Calculated properties

| formula | symmetry | system | method | result |
|---|---|---|---|---|
| monoclinic NBrO₃ | Cm, No. 8 | - | r2SCAN+D4 | pure quadrupole resonance frequency of Br-79 494.47 MHz |
| K2BeSiS4 | C2 | - | r²SCAN | density 2.07 g cm⁻³; decomposition energy ΔE_d (compound minus competing phases) 11 meV/atom; cohesive energy of the solid 4.02 eV per atom |
| cubic AuAgGa₂ | Fm3̄m, No. 225 | P = 6 GPa | PBEsol+D3(BJ) | DOS within ~0.2 eV of E_F 0.384 states/eV per atom; average Fermi velocity 10.04 10⁵ m/s |
| delta-TiCu | P4/mmm | - | DFT-LDA | in-plane ρ_0 × λ (⊥ c) 4.545 10⁻¹⁶ Ω m²; product of resistivity and electron mean free path along the c direction 7.679 10⁻¹⁶ Ω m² |